According to DFT-r2SCAN, orthorhombic Au3In5Sb [Imm2] has a volume of the unit cell of 435.1 Å³ and a number of formula units Z of 2.

At the r2SCANh level, trigonal GaHfSe3 [P-3m1] shows a volume of the unit cell (Z = 2) of 261.7 Å³.